r²SCAN gives R-phase bismuth ferrite a highest longitudinal piezoelectric stress constant of 5.09 C/m2, a largest d33 over all crystal orientations of 148.8 pC/N, a maximum shear piezoelectric coefficient of 292.0 pC/N, a hydrostatic piezoelectric coefficient dh of 28.5 pC/N, a lowest principal piezoelectric d coefficient (E ∥ polar axis) of 5.7 pC/N and a maximum e31,f of 7.64 C/m2.